DFT results

Formula, Symmetry, Case, Method, Result
scheelite-type lutetium orthovanadate, I4₁/a, -, vdW-DF2, formation enthalpy -3.33 eV per atom
copper(I) tetracyanoborate, P-43m, "Ni at the B position, site fraction 1/4", r²SCAN, theoretical largest energy gap near the Fermi level 2.447 eV; theoretical HOMO-LUMO energy gap ΔEHL 0.000 eV
Ca3NSb, Pm-3m, at 3 GPa, PBEsol, lowest ω_opt(Γ) (< 0 if imaginary) 116.6 1/cm; mean phonon thermal conductivity κph at a temperature of 300 K 7.677 W/m·K; orientation-averaged phonon thermal conductivity at 300 K for isotopically pure material 7.851 W/m·K
ordered ZnGa₀.₂₅Al₁.₇₅, P3m1, -, isotropic Eliashberg theory in r2SCAN, superconducting critical temperature Tc from the isotropic Eliashberg equations 1.5 K
NaNbSeS, P6₃mc, -, r2SCAN+rVV10, atomic volume 18.9 Å³ per atom
NaBiTiO₄, Pca2₁, (010)-oriented surface, "band alignment (HSE06, as a correction to r2SCAN+rVV10)", minimum band offset relative to CdTe (HSE06) -0.20 eV; HSE06 valence band offset (hole barrier) from CdTe at the most stable surface -0.20 eV; HSE06 CBO vs. CdTe at the lowest-energy facet 2.49 eV
NiPdZnAl, P4mm, -, r²SCAN, reflectance (λ = 450 nm) 39 %; reflectance (λ = 550 nm) 48 %; reflectance (λ = 633 nm) 57 %; reflectance (λ = 650 nm) 59 %
TaIrCu, Imm2, -, r²SCAN, reflectance (λ = 450 nm) 52 %; reflectance (λ = 550 nm) 48 %; reflectance (λ = 633 nm) 51 %; reflectance (λ = 650 nm) 52 %